DFT results

Task: estimate the r2SCAN+rVV10 result for NiMg3Sb (R3m).
Answer: conventional cell volume (hexagonal axes) 4469 Å³ and number of formula units Z 42

Q: What does revTPSS give for LiTiRhPb (F-43m)?
A: The conventional cell volume is 252.6 Å³ and the number of atoms in the cell is 16.

Task: estimate the r2SCAN meta-GGA result for ordered Zr4Hf0.5Ti0.5Ga (I4/mmm).
Answer: conventional cell volume 511.3 Å³, number of atoms in the cell 24 and volume per atom 21.30 Å³

Task: estimate the DFT (PBE) result for Ag2MgSr (Fm-3m).
Answer: conventional cell volume (16 atoms) 398.9 Å³

Task: estimate the LAK result for WTa3Si2 (C2).
Answer: conventional cell volume (Z = 4) 383.9 Å³ and volume per atom 16.00 Å³

Task: estimate the r2SCAN+rVV10 result for SnLaSbO6 (P312).
Answer: conventional cell volume 127.5 Å³, number of formula units Z 1 and volume per atom 14.17 Å³

Task: estimate the SevenNet-l3i5 (machine-learned potential) result for Co3HoB2 (P6/mmm).
Answer: conventional cell volume 65.09 Å³ and number of formula units Z 1

Q: What does DFT-LDA give for PbFeMn2 (P4/mmm) (remark: doubtful: it relaxed to a cell whose proportions differ from the given one's by over 8%)?
A: The conventional cell volume is 53.68 Å³ and the number of atoms in the cell is 4.

Task: estimate the MACE-MPA-0 (machine-learned potential) result for KRbSe5 (Cm).
Answer: conventional cell volume 470.2 Å³ and number of formula units Z 2

Task: estimate the DFT (PBEsol) result for FePdCo4 (Pmm2).
Answer: conventional cell volume 68.12 Å³ and number of atoms in the cell 6

Task: estimate the DFT (PBEsol) result for In2BaO4 (Fd-3m).
Answer: conventional cell volume (Z = 8) 893.2 Å³

Q: What does rev-vdW-DF2 give for GaCuO2 (Cmc21)?
A: The conventional cell volume (Z = 4) is 187.5 Å³.

Task: estimate the r2SCAN meta-GGA result for Pd13B2 (P-1).
Answer: conventional cell volume (Z = 1) 211.8 Å³ and volume per atom 14.12 Å³

Q: What does rVV10 give for Co3Hf3GeSi2 (P-6)?
A: The conventional cell volume (9 atoms) is 134.2 Å³ and the volume per atom is 14.91 Å³.

Q: What does r2SCAN meta-GGA give for GaAu3Ca4 (Pmm2)?
A: The conventional cell volume (Z = 1) is 202.6 Å³.

Q: What does r2SCAN meta-GGA give for AlZr4C2S (P-6m2)?
A: The conventional cell volume (Z = 1) is 131.7 Å³ and the volume per atom is 16.46 Å³.

Task: estimate the DFT (PBEsol) result for AlCoCuTi (F-43m).
Answer: conventional cell volume (16 atoms) 201.1 Å³

Task: estimate the r2SCAN meta-GGA result for YDyO2S (P3m1).
Answer: conventional cell volume (Z = 1) 81.95 Å³ and volume per atom 16.39 Å³

Q: What does r2SCAN meta-GGA give for VW3CN (Imm2)?
A: The conventional cell volume (12 atoms) is 141.0 Å³.

Q: What does DFT (PBEsol) give for NiPtW (Imm2)?
A: The conventional cell volume is 81.57 Å³ and the number of formula units Z is 2.

Q: What does r2SCAN+rVV10 give for CsNa2SbCl6 (R3)?
A: The conventional cell volume (hexagonal axes, 30 atoms) is 862.5 Å³ and the volume per atom is 28.75 Å³.

Task: estimate the r2SCAN meta-GGA result for Fe (P6/mmm) (remark: doubtful: it relaxed to a cell whose proportions differ from the given one's by over 8%).
Answer: conventional cell volume 37.43 Å³ and number of atoms in the cell 3

Q: What does r2SCAN meta-GGA give for NbZrSiGe (Pmmm)?
A: The conventional cell volume is 69.83 Å³ and the number of formula units Z is 1.

Q: What does r2SCAN+U give for MnTiF6 (R-3)?
A: The conventional cell volume (hexagonal axes) is 336.0 Å³ and the number of atoms in the cell is 24.